Calculated properties

tetragonal CuCoSe2 in P-42m | r²SCAN | mass density: 5.68 g/cc | energy relative to competing phases: 68 meV/atom | cohesive energy of the solid: 3.67 eV atom⁻¹ | D(E_F): 0.06 per eV per atom